DFT results

| compound | symmetry | method | remark | result |
|---|---|---|---|---|
| HfTa$_{2}$N | P4/nmm | PET-OMAD-S (machine-learned potential) | - | conventional cell volume 118.0 Å³; number of formula units Z 2; volume per atom 14.76 Å³ |
| Ti$_{4}$Co$_{16}$Cu$_{3}$Ni | P-43m | r²SCAN | doubtful | conventional cell volume (24 atoms) 286.6 Å³ |
| LiLaN2 | Amm2 | r²SCAN | - | conventional cell volume (Z = 2) 103.4 Å³ |
| ZrW2AlC4 | C2/m | GGA-PBEsol | - | conventional cell volume (16 atoms) 169.3 Å³; volume per atom 10.58 Å³ |
| LiH$_{5}$TeO$_{6}$ | P1 | r2SCAN+rVV10 | - | conventional cell volume 106.0 Å³; number of formula units Z 1 |
| ordered In$_{0.5}$Ga$_{0.5}$S$_{0.5}$Se$_{0.5}$ | Cm | rVV10 | - | conventional cell volume 422.1 Å³; number of atoms in the cell 16 |
| Y$_{2}$Cr$_{3}$FeCo$_{2}$C$_{2}$ | Fmmm | GGA-PBEsol | not the ground state | conventional cell volume (Z = 4) 490.1 Å³; volume per atom 12.25 Å³ |
| SbAlNP | P3m1 | PET-OMat-S (machine-learned potential) | - | conventional cell volume (Z = 1) 78.18 Å³ |
| Zr$_{4}$Al$_{2}$CN | P-3m1 | GGA-PBE | - | conventional cell volume (Z = 1) 135.4 Å³ |
| Ba2Mg2Sb2O | I4/mmm | r²SCAN | - | conventional cell volume (Z = 2) 381.6 Å³; volume per atom 27.26 Å³ |
| KZnCrF$_{6}$ | P-31c | r2SCAN+U | - | conventional cell volume 274.0 Å³; number of atoms in the cell 18 |
| Sr$_{2}$SnO$_{4}$ | Cmce | MACE-MPA-0+D3(BJ) (machine-learned potential) | - | conventional cell volume (Z = 4) 420.5 Å³ |
| LuGaO3 | I4/mcm | GGA-PBE | - | conventional cell volume 219.2 Å³; number of atoms in the cell 20; volume per atom 10.96 Å³ |
| fcc Ca | - | r²SCAN | - | conventional cell volume 172.1 Å³; number of atoms in the cell 4 |
| RbLiF$_{2}$ | I-42d | r²SCAN | - | conventional cell volume 243.5 Å³; number of formula units Z 4 |
| cubic BSb | - | MACE-MPA-0 (machine-learned potential) | - | conventional cell volume (8 atoms) 149.0 Å³ |